DFT results

PBEsol+DMFT gives Fe1 P2 Ta6 (P-62m) (applied [1-100]–[11-20] shear of +2.25%) a theoretical band-gap energy of 0.0 eV.
rev-vdW-DF2 gives Hg1 Mg1 Te2 (P3m1) an average volume per atom of 36 Å3/atom.
r²SCAN predicts that Li2GeF6 (P42/mnm) has a B/G ratio of 1.68, a longitudinal wave velocity of 5.38 km s⁻¹, a shear wave velocity of 3.10 km s⁻¹, a Debye velocity of 3.44 km s⁻¹, a θ_Debye of 473 K and an amorphous limit of the lattice thermal conductivity of 1.4 W m-1 K-1.
r²SCAN predicts that Bi2 P2 Pd1 Pt7 (I4/mmm) has a main component V_zz of the EFG tensor at Bi of -15.8 ×10²¹ V/m², an EFG asymmetry parameter η at the Bi site of 0.00, a magnitude of the Bi quadrupole coupling constant of 161 MHz, a highest Bi NQR frequency of 26.8 MHz, a main component V_zz of the EFG tensor at P of -3.75 ×10²¹ V/m² and an EFG asymmetry parameter η at the P site of 0.00.
r2SCAN+rVV10 predicts that C18H20CuN6O14 (P-1) has an average volume per atom of 9 Å3/atom.
r²SCAN predicts that Ga3 Rh1 Y1 (Pm-3m) has an interband contribution to ε_2 at 3 eV of 17 and an interband contribution to ε_2 at 5 eV of 11.
r²SCAN gives CaLaRhGe2 (C2/m) a bulk elastic modulus of 71 GPa.
r²SCAN gives Ag3 Ba1 Ge1 (I4mm) a ΔH_f of -0.3 eV per atom.